First-principles data

hexagonal TaNb2WTe8 (P-6m2, #187); r2SCAN+rVV10; conventional cell volume (12 atoms) 325.2 Å³; volume per atom 27.10 Å³
tetragonal Sr2AgPd3Al4 (P-4m2, #115); PET-OMAD-S (machine-learned potential); unit cell volume 200.1 Å³; number of formula units Z 1